formula & symmetry & system & functional & remark & result \\
\hline
Zr$_3$Pd$_4$Bi$_4$ & #121 & - & DFT-r2SCAN & - & B$_0$ 100 GPa \\
suredaite (PbSnS$_3$) & - & 300 K & r2SCAN+rVV10 & - & cubic anharmonic force as a percentage of the harmonic force at classical thermal displacements 17; percentage contribution of four-phonon processes to the scattering of heat-carrying phonons 9; wave-like tunneling share of κ$_L$ in percent 9 \\
4H-SiC & #186 & C-on-Si antisite neighboring Sc at the Si position & DFT-HSE06 & shallow levels aren't counted & most positive stable charge state 1 e; lowest stable charge state q$_{min}$ -1 e \\
MoFe$_2$ Laves phase & - & (0001) facet, terminated by 3 Fe over Mo & DFT-r2SCAN & - & vacuum work function 4.47 eV \\
LaY3Pt8 & P3m1 & - & DFT-r2SCAN & - & V$_{zz}$ at the La nucleus 0.40 ×10²¹ V/m²; (V$_{xx}$ − V$_{yy}$)/V$_{zz}$ at the La site 0.00; La quadrupolar coupling constant C$_Q$ (absolute value) 2.00 MHz; maximum lanthanum nuclear quadrupole resonance (NQR) frequency 0.428 MHz \\
In0.6875Ga0.3125P/In0.75Al0.25As0.25P0.75 on GaAs(001) & - & - & HSE06 + spin-orbit coupling & - & conduction-band offset (second layer minus the first layer) 0.096 eV; valence-band offset (first layer minus the second layer) -0.073 eV; theoretical energy gap of the first layer 1.670 eV; theoretical energy gap of the second layer 1.694 eV \\
Ti5Ga2Sn & Fmmm & In substituting for Sn, 1 in 4 & DFT-PBEsol & - & density of states within about 0.4 eV of the Fermi energy 1.252 states/eV per atom \\
P4/nmm SrTiN$_2$(001) deposited on P2$_1$/m zirconium trisulfide (001) & - & - & r2SCAN+rVV10 with HSE06 band edges & - & valence-band offset (film minus the substrate) 1.31 eV; conduction-band offset (film minus the substrate) 1.26 eV \\
Y$_2$Ir$_3$ZnSi$_4$ & #115 & - & DFT-r2SCAN & - & electron occupation of the 3p subshell per silicon atom 2.9; DOS-weighted average of E − E$_F$ over occupied Si 3p states -4.05 eV \\
NaCdAs & Pnma & - & r2SCAN + spin-orbit coupling & - & r²SCAN bandgap including SOC 0.00 eV \\
CdZnSbAs & #14 & (11-1) facet & DFT-r2SCAN & - & surface energy γ 0.43 J/m^2 \\
YAgAs & P63/mmc & on the lattice of YPdAs & DFT-HSE06 & - & theoretical band gap 0.00 eV \\
IrCu6 & P-1 & - & DFT-PBEsol & - & density of states within about 0.4 eV of the Fermi energy 0.508 states/eV per atom \\
IrNb$_3$S$_6$ & #182 & - & DFT-r2SCAN & - & optical absorption per unit volume of a small spherical particle in water between 400 and 700 nm 11 μm²/μm³; optical absorption per unit volume of a small spherical particle in water between 700 and 1350 nm 4.8 μm²/μm³ \\
Mg2Ru2Sn & P4/mbm & - & DFT-r2SCAN & - & ε$_2$^inter(3 eV) 13; ε$_2$^inter(5 eV) 9.6 \\
Y$_2$Pd$_3$ & #71 & - & DFT-r2SCAN & - & optical absorption per unit volume of a small spherical particle in water between 400 and 700 nm 18 μm²/μm³; optical absorption per unit volume of a small spherical particle in water between 700 and 1350 nm 7.5 μm²/μm³ \\
C16H32CoN2O16P4 & P-1 & - & r2SCAN+rVV10 & - & volume per atom 9.4 Å3/atom \\
Tl3Pr2PmS6 & C2/m & - & r2SCAN+rVV10 & - & volume per atom 27.8 Å3/atom \\
Tl2SrNb2O7 & C2/m & - & r2SCAN+rVV10 & - & average Tl Bader charge 0.75 e; average Sr Bader charge 1.64 e; average Nb Bader charge 2.85 e; average O Bader charge -1.26 e \\
LiCuO & #139 & 300 K & DFT-r2SCAN & - & lattice thermal conductivity along the a axis within a single 100 nm grain 5.0 W/m-K; κ$_L$ along b in a single 100 nm grain 5.0 W/m-K; c-axis lattice thermal conductivity of a single 100 nm grain 4.3 W/m-K \\
KBiCuCl$_6$ & #5 & - & r2SCAN+rVV10 shifted to the HSE06 gap & - & refractive index at 589 nm at 34° to the c axis 1.82; refractive index at 589 nm for light polarized at 39° to a 1.94; refractive index n along [010] at λ = 589 nm 1.95 \\
YMgPd & #189 & - & DFT-r2SCAN & - & V$_{zz}$ at the Y nucleus 1.72 ×10²¹ V/m²; (V$_{xx}$ − V$_{yy}$)/V$_{zz}$ at the Y site 0.09; V$_{zz}$ at the Mg nucleus 0.48 ×10²¹ V/m²; (V$_{xx}$ − V$_{yy}$)/V$_{zz}$ at the Mg site 0.36; Mg quadrupolar coupling constant C$_Q$ (absolute value) 2.29 MHz; maximum magnesium nuclear quadrupole resonance (NQR) frequency 0.670 MHz \\
Cu4GeP8 & I41/a & - & DFT-r2SCAN & - & volume per atom 16.5 Å3/atom \\
Sr$_2$CuAg$_4$Al$_5$ & #38 & - & DFT-r2SCAN & - & lightness (L*) 82; a* (CIELAB colour) -1; b* coordinate in CIELAB colour space 1; CIELAB chroma 2 \\
Mg$_4$Ag$_5$Sn & #123 & - & DFT-r2SCAN & - & volume per atom 18.7 Å3/atom \\
magnetoplumbite-type PbGa$_{12}$O$_{19}$ & - & - & DFT-r2SCAN & - & bandgap (r2SCAN, SOC not included) 3.12 eV \\
BaIn$_2$ & #74 & - & DFT-r2SCAN & - & B$_0$ 35 GPa \\
defect chalcopyrite HgGa$_2$Te$_4$ & #82 & - & DFT-HSE06 & - & theoretical direct band gap 1.53 eV; bandgap calculated with spin–orbit coupling (SOC) 1.22 eV \\
RhSnTe$_4$ & #12 & - & r2SCAN+rVV10 & - & Rh 4d projected DOS at the Fermi level (states/eV per Rh atom) 0.29; Sn 5s projected DOS at the Fermi level (states/eV per Sn atom) 0.018; Sn 5p projected DOS at the Fermi level (states/eV per Sn atom) 0.074; Te 5s projected DOS at the Fermi level (states/eV per Te atom) 0.010; Te 5p projected DOS at the Fermi level (states/eV per Te atom) 0.59 \\
MgBeSe$_2$ & #8 & - & DFT-r2SCAN & - & E$_{hull}$ 60 meV/atom; atomization energy per atom 3.79 eV per atom; crystallographic density D$_x$ 3.71 g/cm³ \\
Ba$_8$Se$_3$S$_4$ & #12 & - & r2SCAN+rVV10 & - & C$_{46}$ 0.1 GPa \\
Zr$_3$N$_4$ & #166 & -0.8% (0001) biaxial strain & DFT-r2SCAN & - & lowest zone-centre optic mode frequency (negative when imaginary) 84.29 cm⁻¹; directionally averaged lattice thermal conductivity κ$_L$ at 300 K 8.791 W/m-K; κ$_{ph}$(300 K) perpendicular to the c axis 9.765 W/m-K; phonon thermal conductivity along the c-axis at 300 K 6.843 W/m-K; direction-averaged lattice contribution to the thermal conductivity at 300 K with every element isotopically pure 8.896 W/m-K \\